Computed values

Formula & Space group & Method & Result \\
\hline
CaLi2I4 & P4122, no. 91 & DFT (r2SCAN) & unit cell volume 987.3 Å³; number of formula units Z 4 \\
Ga2NiRh2MnTi2 & P-4m2, no. 115 & DFT (r2SCAN) & unit cell volume 105.9 Å³; number of atoms in the cell 8; volume per atom 13.23 Å³ \\
Os2LaB2 & Fddd, no. 70 & DFT (r2SCAN) & unit cell volume 615.2 Å³; number of atoms in the cell 40 \\
Hf2TiO5 & P-1 & r2SCAN+U & unit cell volume (16 atoms) 201.9 Å³ \\
V5Ge & Cmmm, no. 65 & hybrid DFT (HSE06) & unit cell volume (12 atoms) 157.6 Å³; volume per atom 13.13 Å³ \\
AlGaSe3 & C2/m, no. 12 & PET-MAD-S 1.6 (machine-learned potential) & unit cell volume (Z = 4) 449.0 Å³ \\
VS2H & R3m, no. 160 & HSE06+D3 & unit-cell volume (hexagonal axes, 12 atoms) 156.8 Å³ \\
orthorhombic InLaO3 & Pnma, no. 62 & DFT (r2SCAN) & unit cell volume 282.1 Å³; number of atoms in the cell 20 \\